According to r2SCAN, TiCd2Sb in P4/nmm has a ρ<sub>calc</sub> of 7.41 g/cm³, an energy above the lowest-energy combination of other phases of 167 meV atom⁻¹, an E<sub>coh</sub> per atom of 2.46 eV per atom and an electronic density of states at the Fermi level N(E<sub>F</sub>) of 0.45 per eV per atom.
According to r2SCAN, Sr2Rh3 in Cmce has a mean net atomic charge of Sr from Bader analysis of 1.30 e and a mean net atomic charge of Rh from Bader analysis of -0.87 e.
According to r2SCAN+rVV10, Cu<sub>2</sub>TlRbI<sub>4</sub> in I222, orthorhombic has an electric field gradient V<sub>zz</sub> at Rb of 1.93 ×10²¹ V/m², an asymmetry parameter η of the Rb EFG tensor of 0.60, a magnitude of C<sub>Q</sub>(Rb) of 6.23 MHz, a maximum rubidium nuclear quadrupole resonance (NQR) frequency of 3.30 MHz, an electric field gradient V<sub>zz</sub> at Tl of -5.15 ×10²¹ V/m² and an asymmetry parameter η of the Tl EFG tensor of 0.05.
At the the Boltzmann equation for a metal (on r2SCAN's electron-phonon coupling, with PBEsol's spin-orbit correction) level, ReTi<sub>2</sub> in P-3m1, trigonal shows an electron MFP at 300 K (r²SCAN, incl. SOC correction if any) of 5.4 nm, a phonon-limited electrical resistivity at 300 K (r2SCAN, including any spin-orbit correction) of 23.80 μΩ·cm, a r2SCAN resistivity of a square wire of width 8 nm at 300 K, including any spin-orbit correction of 20.1 μΩ·cm, a Drude scattering time τ at 300 K of 11.2 fs, a r2SCAN electrical resistivity anisotropy ratio (max/min, including any SOC correction) of 2.38 and an electrical resistivity due to phonon scattering at 300 K in the direction of highest conductivity (r²SCAN plus any spin-orbit coupling correction) of 14.61 μΩ·cm.
At the r2SCAN+rVV10 level, NH<sub>4</sub>AgWS<sub>4</sub> in I-4, tetragonal shows a mean net atomic charge of Ag from Bader analysis of 0.40 e, a mean net atomic charge of W from Bader analysis of 1.77 e, a mean net atomic charge of N from Bader analysis of -1.14 e, a mean net atomic charge of H from Bader analysis of 0.49 e and a mean net atomic charge of S from Bader analysis of -0.74 e.
According to r2SCAN, beta-quartz-type beryllium difluoride has an E_above_hull of 10 meV atom⁻¹, an E<sub>coh</sub> per atom of 5.34 eV per atom and a ρ<sub>calc</sub> of 2.15 g/cm³. In the lab, BeF2 (amorphous) shows a density of 1.986 g/cm³ (298 K). In the lab, BeF2 (cristobalite) shows a cohesive energy of 4.94 eV per atom.
According to r2SCAN, Sn<sub>7</sub>Cu<sub>2</sub>Ba<sub>6</sub> in C2/m, monoclinic has a first-neighbor distance r(Cu–Sn) of 2.79 angstrom, a first-neighbor distance r(Sn–Sn) of 2.94 angstrom and a first-neighbor distance r(Ba–Sn) of 3.51 angstrom.
At the r2SCAN level, Rh<sub>4</sub>Y<sub>3</sub>Ge<sub>4</sub> in Immm, orthorhombic shows an Im ε<sub>inter</sub> at ħω = 0.5 eV of 73, an Im ε<sub>inter</sub> at ħω = 0.75 eV of 46, an Im ε<sub>inter</sub> at ħω = 1 eV of 40, an Im ε<sub>inter</sub> at ħω = 1.25 eV of 32, an Im ε<sub>inter</sub> at ħω = 1.5 eV of 21 and an Im ε<sub>inter</sub> at ħω = 2 eV of 14.
According to r2SCAN+U shifted to the HSE06 gap, V<sub>4</sub>CrNiO<sub>12</sub> in P1, triclinic has a theoretical absorption onset energy minus bandgap of 0.07 eV, a direct absorption coefficient at 589 nm of 2.0 per μm and an ideal solar cell efficiency η (thickness L = 0.5 μm, direct absorption) of 28.0 %.
At the r2SCAN level, Sn<sub>2</sub>RhY in Cmcm, orthorhombic shows an unscreened plasma frequency of 3.63 eV, a root mean square (RMS) electron velocity on the Fermi surface of 5.44 ×10⁵ m/s, a ρ<sub>0λ</sub> product of 22.0 ×10⁻¹⁶ Ω m², a smallest intraband plasma frequency of 3.26 eV, a maximum plasma energy ħω_p of 3.81 eV and an electrical resistivity times electron mean free path (ρ·λ) for transport along the best axis of 20.9 ×10⁻¹⁶ Ω m².
At the r2SCAN level, BiInOTe in Cmme, orthorhombic (P = 1.5 GPa) shows a theoretical bandgap energy of 0.0 eV.
According to r2SCAN, Nb<sub>3</sub>ScBi<sub>6</sub>O<sub>18</sub> in P1, triclinic has a hole effective mass at 4 degrees from the crystallographic a direction of 2.6 m_0 and a hole mass 4° off the (010) normal of 6.5 m_0.